First-principles data

ZrPt₉Al₂ in #123
functional: DFT-r2SCAN
σ_abs/V for a small spherical nanoparticle in water at λ = 400–700 nm: 8.7 μm²/μm³
σ_abs/V for a small spherical nanoparticle in water at λ = 700–1350 nm: 3.4 μm²/μm³

Ba2SiSe4 in P21/m, Se on Si's site
functional: DFT-HSE06
remark: further charges may be stable
(2+/0) thermodynamic transition level above the valence band edge: 0.64 eV
(2+/0) thermodynamic transition level below the conduction band edge: 2.61 eV
(0/2-) thermodynamic transition level above the valence band edge: 1.68 eV
(0/2-) thermodynamic transition level below the conduction band edge: 1.57 eV
(2-/4-) thermodynamic transition level above the valence band edge: 2.28 eV
(2-/4-) thermodynamic transition level below the conduction band edge: 0.97 eV